Calculated properties

We ran r2SCAN on ordered In0.5Al0.5P0.5As0.5 (R3m) and found that its unit-cell volume (hexagonal axes, 12 atoms) is 290.8 Å³.